Simulation summary

When Cd4TeS3 in R3m (start: HSE06) is calculated with G₀W₀@HSE06, the smallest direct quasiparticle gap from G0W0 on top of HSE06 is 1.16 eV and the minimum direct gap minus fundamental gap (G0W0 on HSE06) is 0.00 eV.